Calculations on alpha-quartz SiO2 (P3221) with DFT-PBEsol (remark: doubtful) yield a mean linear expansion coefficient α at room temperature of 12.69 ppm/°C and an α_c at room temperature of 9.479 ppm/°C. In the lab, it shows a linear thermal expansion coefficient of 14 10⁻⁶/K (quartz, 293 to 473 K) and a linear thermal expansion coefficient of 14 10⁻⁶/K (low quartz, along c, 273 to 833 K).
With DFT-PBEsol, we obtain for palladinite (PdO) (remark: doubtful) a mean linear expansion coefficient α at room temperature of 5.367 ppm/°C and an α_c at room temperature of 6.164 ppm/°C. In experiments on it, the linear thermal expansion coefficient is 6.7 10⁻⁶/K (tetragonal, along a, 293 to 1023 K) and the linear thermal expansion coefficient is 7.7 10⁻⁶/K (tetragonal, along c, 293 to 1023 K).